SiN1.333 glass, point defect Sr_{Si}, average over sites; HSE (remark: this method failed its lab check in oxides; a learned potential made the glass); (0/1-) acceptor level above the valence band: 1.68 eV; (0/1-) acceptor level below the conduction band: 2.53 eV; (1-/2-) double acceptor level above the valence band: 1.56 eV; (1-/2-) double acceptor level below the conduction band: 2.65 eV; (0/2-) transition level above the valence band: 1.62 eV; (0/2-) transition level below the conduction band: 2.59 eV
Sm2Ti2O5S2 in I4/mmm, tetragonal, vanadium-for-Ti substitution; HSE (remark: 4f levels left out); (1+/0) donor level above the valence band: 0.05 eV; (1+/0) donor level below the conduction band: 1.92 eV; (0/1-) acceptor level above the valence band: 0.93 eV; (0/1-) acceptor level below the conduction band: 1.04 eV
Mg5CdO6 in C2/m, monoclinic, point defect Cl_{O}, Wyckoff 8j, x = 0.24, y = 0.18, z = 0.24; r²SCAN with HSE06 band edges; (1+/0) donor level above the valence band: 4.53 eV; (1+/0) donor level below the conduction band: 0.03 eV
LaAlO3 glass, point defect Ga_{La}, average over sites; HSE (remark: this method failed its lab check; a learned potential made the glass; the carrier often lies away from the defect); (1+/0) donor level above the valence band: 0.89 eV; (1+/0) donor level below the conduction band: 4.38 eV
ordered AgCd0.5Zn1.5GaS4 in P1, triclinic, point defect Al_{Zn}, 1a site at (0.99, 0.5, 0.76); r²SCAN with HSE06 band edges; (1+/0) donor level above the valence band: 2.63 eV; (1+/0) donor level below the conduction band: 0.04 eV
AgMg2GaS4 in I-42m, tetragonal, point defect V_{Ga}; HSE (remark: further charges may be stable); (3+/2+) triple donor level above the valence band: 0.26 eV; (3+/2+) triple donor level below the conduction band: 3.01 eV; (2+/1+) double donor level above the valence band: 0.44 eV; (2+/1+) double donor level below the conduction band: 2.82 eV; (1+/0) donor level above the valence band: 1.05 eV; (1+/0) donor level below the conduction band: 2.22 eV
ordered BeTe0.6Se0.4 in I-4m2, tetragonal, point defect Te_{i}; HSE (remark: further charges may be stable); (2+/0) transition level above the valence band: 0.15 eV; (2+/0) transition level below the conduction band: 2.51 eV
cubic Sc2O3 in Ia-3, cubic, point defect Cr_{i}; r²SCAN with HSE06 band edges (remark: further charges may be stable); (1+/0) donor level above the valence band: 4.66 eV; (1+/0) donor level below the conduction band: 1.03 eV
Cu2ZnSiSe2S2 in C2, S vacancy; r²SCAN with HSE06 band edges (remark: further charges may be stable); (0/1-) acceptor level above the valence band: 1.37 eV; (0/1-) acceptor level below the conduction band: 0.69 eV; (1-/2-) double acceptor level above the valence band: 1.83 eV; (1-/2-) double acceptor level below the conduction band: 0.22 eV
InAl2P3 in Cc, monoclinic, point defect P_{i}; r²SCAN with HSE06 band edges (remark: further charges may be stable); (3+/1+) transition level above the valence band: 0.04 eV; (3+/1+) transition level below the conduction band: 2.28 eV; (1+/0) donor level above the valence band: 1.09 eV; (1+/0) donor level below the conduction band: 1.23 eV; (0/1-) acceptor level above the valence band: 1.29 eV; (0/1-) acceptor level below the conduction band: 1.03 eV
YIn3S6 in P21/m, F on S's site, site 2e at 0.96 0.25 0.1; r²SCAN with HSE06 band edges (remark: further charges may be stable); (1+/0) donor level above the valence band: 1.97 eV; (1+/0) donor level below the conduction band: 0.01 eV
4H-ZnS in P63mc, Cl on S's site, site 2b at 1/3 2/3 0.44; HSE; (1+/0) donor level above the valence band: 3.37 eV; (1+/0) donor level below the conduction band: 0.04 eV; (0/1-) acceptor level above the valence band: 3.39 eV; (0/1-) acceptor level below the conduction band: 0.02 eV; vs experiment: ZnS (phase not stated): defect level below the conduction band = 0.1 eV (for Cl, donor, anion site), defect level below the conduction band = 0.1 eV (for Cl, donor, Cl on S site)
half-Heusler ScNiSb in F-43m, Se on Sb's site; DD-RSH-CAM; (1+/0) donor level above the valence band: 0.08 eV; (1+/0) donor level below the conduction band: 0.03 eV
Ba3Sn2 in P43212, tetragonal, point defect N_{Sn}; HSE; (1+/1-) transition level above the valence band: 0.53 eV; (1+/1-) transition level below the conduction band: 0.22 eV
Li3P7 in P212121, orthorhombic, point defect C_{P}, 4a site at (0.03, 0.93, 0.23); HSE; (1+/1-) transition level above the valence band: 0.61 eV; (1+/1-) transition level below the conduction band: 1.93 eV
Zr3GeO8 in I-42m, tetragonal, point defect V_{O}, atomic position 8i: 0.21, 0.21, 0.41; DD-RSH-CAM; (2+/0) transition level above the valence band: 3.85 eV; (2+/0) transition level below the conduction band: 2.89 eV; (0/1-) acceptor level above the valence band: 5.84 eV; (0/1-) acceptor level below the conduction band: 0.90 eV